DFT results

TiPt2Al4 [R-3m]
functional: r²SCAN
minimum Pt–Al interatomic distance: 2.52 Å
minimum Ti–Al interatomic distance: 2.73 Å

Ca₂SbF [Cmce, No. 64], (110) facet, outermost layer F, subsurface Ca
functional: r2SCAN+rVV10
surface formation energy: 0.88 J/m²

ordered TlGaS₁.₅Te₀.₅ [Pm, No. 6]
functional: GGA-PBEsol
average volume per atom: 24.3 Å3/atom

C₈H₂Ag₅N₅O₉ [P1̄, No. 2]
functional: r2SCAN+rVV10
bulk modulus divided by modulus of rigidity: 3.35
longitudinal elastic wave velocity (vl): 3.67 km s⁻¹
transverse elastic wave velocity vt: 1.70 km s⁻¹
Debye velocity: 1.91 km s⁻¹
ΘD: 249 K
theoretical minimum κL: 0.75 W/m-K

Ni₃CuZn₄ [I4/mmm, No. 139]
functional: r²SCAN
real part of the dielectric function at 633 nm: -7.3
imaginary part of the dielectric function at 633 nm: 12

LiNi₄Al₃ [P4/mmm, No. 123]
functional: r²SCAN
number of electrons in occupied 3d states per Ni atom: 9.0
band center ε_3d − EF of occupied Ni states: -2.17 eV
number of electrons in occupied 3p states per Al atom: 2.4
band center ε_3p − EF of occupied Al states: -4.40 eV

Sr2PtHfO6 [P21/c], (010) surface, ending in 2 O over Sr2PtHfO2
functional: r²SCAN
occupied surface-state level above the bulk VBM: 0.34 eV
unoccupied surface-state position below the conduction band edge: 1.13 eV
mean in-plane tensile surface stress: 0.5 N/m

Mg₂NiAl₃ [P6₃/mmc, No. 194]
functional: GGA-PBEsol
E_form: -0.24 eV atom⁻¹

CaY₄Zn₅ [P4/mmm, No. 123]
functional: r²SCAN
average volume per atom: 23.0 Å3/atom

Y₂NiSi [P2₁/m, No. 11]
functional: r²SCAN
absorptive part of the interband relative permittivity at 0.5 eV: 26
absorptive part of the interband relative permittivity at 0.75 eV: 36
absorptive part of the interband relative permittivity at 1 eV: 40
absorptive part of the interband relative permittivity at 1.25 eV: 26
absorptive part of the interband relative permittivity at 1.5 eV: 21
absorptive part of the interband relative permittivity at 2 eV: 17

C₁₅H₁₃N₃O₅SZn [P1̄, No. 2]
functional: r2SCAN+rVV10
average Bader charge of N: -1.34 e
average Bader charge of H: 0.19 e
average Bader charge of Zn: 1.35 e
average Bader charge of C: 0.21 e
average Bader charge of O: -1.38 e
average Bader charge of S: 4.05 e

YTaN₂O [Pmc2₁, No. 26], at 5 GPa
functional: SOGGA
electron band mass: 0.93 m_0

Y₂FePdC [P4/mmm, No. 123]
functional: r²SCAN
real part of the dielectric function at 633 nm: 1.4
imaginary part of the dielectric function at 633 nm: 17

TiAl₃(001) on top of Bi₂Te₃(0001)
functional: r2SCAN+rVV10
remark: this method failed a lab check: work of separation
work of separation: 1.38 J/m²

Gd₂P₃N₇ [P4̄2₁m, No. 113]
functional: r²SCAN
electron band mass: 1.90 m_0

Mg₂Ni₂Sn [Immm, No. 71]
functional: r²SCAN
volume-normalized absorption cross section of a small nanosphere in water (400–700 nm): 17 μm²/μm³
volume-normalized absorption cross section of a small nanosphere in water (700–1350 nm): 6.3 μm²/μm³